compound & space group & theory & result \\
\hline
InGaSc5Sb7 & R3m, #160 & r²SCAN & unit cell volume (hexagonal axes, Z = 3) 1460 Å³; volume per atom 34.77 Å³ \\
gamma-TiAl & P4/mmm, #123 & PET-MAD-S 1.6 (machine-learned potential) & unit cell volume 32.19 Å³; number of atoms in the cell 2 \\
Ta3TeS & Cmcm, #63 & r2SCAN+D3(BJ) & unit cell volume (20 atoms) 414.1 Å³ \\
CoGe2 & C2/m, #12 & GGA-PBEsol & unit cell volume (12 atoms) 168.9 Å³ \\
Cs2Ba2BiSb & P-4m2, #115 & GAM & unit cell volume (12 atoms) 703.7 Å³; volume per atom 58.64 Å³ \\
Zn3BeS4 & I-42m, #121 & B3LYP & unit cell volume 304.8 Å³; number of formula units Z 2 \\
La2ScGa9 & P-3m1 & GGA-PBEsol & unit cell volume (12 atoms) 237.2 Å³ \\
Rh7PtGa4 & P-1, #2 & r²SCAN & unit cell volume (Z = 1) 168.0 Å³; volume per atom 14.00 Å³ \\
chalcopyrite CuGaSe2 & - & GGA-PBEsol & unit cell volume (16 atoms) 344.4 Å³; volume per atom 21.52 Å³ \\
MnRuBi2P2 & Pm, #6 & MACE-MPA-0 (machine-learned potential) & unit cell volume (Z = 1) 120.2 Å³ \\
Ge2B2O7 & C2/m, #12 & HSE & unit cell volume (22 atoms) 185.0 Å³; volume per atom 8.410 Å³ \\
V5Fe & Cmmm, #65 & r2SCAN+rVV10 & unit cell volume 149.3 Å³; number of formula units Z 2 \\
Ca2Ni12Si7 & P-6, #174 & r²SCAN & unit cell volume 265.0 Å³; number of formula units Z 1 \\
BiSb2As5Te6 & Pm, #6 & r²SCAN & unit cell volume (14 atoms) 416.1 Å³ \\
rock-salt YBi & - & PET-OMat-S (machine-learned potential) & unit cell volume (Z = 4) 254.9 Å³; volume per atom 31.86 Å³ \\
KNaLiNiO2 & I-4m2, #119 & GGA-PBEsol & unit cell volume (12 atoms) 174.9 Å³ \\